Simulation summary

r²SCAN+rVV10 run on Pd(111)/Sr-terminated orthorhombic perovskite-structured SrHfO3(010) interface (remark: this method failed a lab check: a work of adhesion's change between two substrates) finished: work of separation (WoS) = 1.16 J/m2, W_adh (upper limit 2 × metal surface energy) = 1.16 J/m2, equilibrium wetting angle θeq = 113 degrees